Calculated properties

[r2SCAN+rVV10] Tl₃In₂O₁₀H₅ (010) [Pnma, #62]: surface ionization energy = 7.14 eV
[hybrid DFT (HSE06)] Ruddlesden-Popper Mn₂Sr₃O₇ (001), terminated by O over Sr, from the bulk band edges: surface ionization energy = 4.36 eV